Simulation summary

Q: What does r2SCAN meta-GGA give for RbBeInF6 (P21/m)?
A: The distance to the convex hull is 2 meV atom⁻¹, the cohesion energy is 4.50 eV per atom and the density is 4.67 g/cm3.